DFT results

We ran r2SCAN with HSE06 band edges on a crystalline Ta3ZrN4/HfO2 stack, with 7 interfacial O atoms per nm² (remark: a learned potential made the glass; doubtful) and found that its ΦBp is 3.354 eV. We ran r2SCAN + SOC on holes in Ca3GaAs3 (space group Pnma) (remark: The undoped crystal's own electrons and holes change the coefficient by 10 μV/K or more up to 10¹⁹ per cm³ at 900 K, and the second set's often at heavier doping and lower temperature too. Those values hang on the gap, and on giving electrons and holes the same relaxation time. r2SCAN usually makes a gap too narrow. HSE06 gives these bands a gap of 0.95 eV) and found that its maximum PF/τ at 300 K is 3.6 ×10¹⁰ W/(m K² s), its maximum PF/τ at 600 K is 9.6 ×10¹⁰ W/(m K² s) and its maximum PF/τ at 900 K is 15 ×10¹⁰ W/(m K² s). When zinc-blende MnS is calculated with r2SCAN, the nearest-neighbour bond length d(Mn–S) is 2.40 Å. We ran r2SCAN+rVV10 with HSE06 band edges on a H interstitial defect in O1-NiO2 (space group P-3m1, no. 164) (μi fixed by the host's decomposition phases) (remark: further charges may be stable) and found that its formation energy at the VBM for charge state +1 is -1.28 eV and its formation energy at the VBM for charge state -1 is 3.95 eV. We ran r2SCAN+U on FrNpBr6 (space group R-3m, no. 166) and found that its energy above the hull (EAH) is 68 meV/atom and its ρ_calc is 4.88 g cm⁻³. We ran r2SCAN on Cs3Pd2Hg7 (space group I4/mmm, no. 139) and found that its bulk modulus is 22 GPa. When Rb3OI (space group P63/mmc, no. 194) is calculated with r2SCAN and r2SCAN+rVV10, the static relative permittivity is 8. We ran r2SCAN on Pd2CuSn (space group P4/mmm, no. 123) and found that its DOS at EF with SOC is 0.36 per eV per atom. When Ba2AuZn3Ga4 (space group P-4m2) is calculated with r2SCAN, the DOS at EF with SOC is 0.46 per eV per atom. When NaHgGaBr4 (space group C2/m) is calculated with r2SCAN+rVV10, the heat of formation is -1.0 eV per atom. When amorphous Ta17.6Ti7.3Si5.5O69.6 is calculated with r2SCAN+rVV10 (remark: a learned potential made the glass), the volumetric mass density is 5.964 g cm⁻³, the modulus of elasticity in tension is 84.900 GPa, the average cation coordination number is 5.220, the average nearest-neighbor bond length is 1.895 Å and the energy of formation is -3.059 eV per atom. We ran r2SCAN+rVV10 on C20H12Cl2HgN2 (space group P2/c, no. 13) and found that its average Bader volume per N atom is 13.9 Å³, its average Bader volume per H atom is 6.5 Å³, its average Bader volume per Hg atom is 23.3 Å³, its average Bader volume per C atom is 11.1 Å³ and its average Bader volume per Cl atom is 33.1 Å³. We ran r2SCAN on V3WB2 (space group Amm2, no. 38) and found that its heat of formation is -0.6 eV per atom. We ran r2SCAN+rVV10 on a two-layer TaRhTe4 slab (remark: this method failed a lab check: work of separation) and found that its work of adhesion (Wad) is 0.358 J/m2. We ran r2SCAN+rVV10 with HSE06 band edges on ML GaS/NbSe2 (remark: this method failed a lab check: a barrier's change between two contacts, against spectra) and found that its ΦBn is 2.02 eV and its ΦBp is 1.25 eV. When NbMo (space group Cmmm, no. 65) is calculated with r2SCAN+D3(BJ), the cell volume per atom is 16 Å³/atom.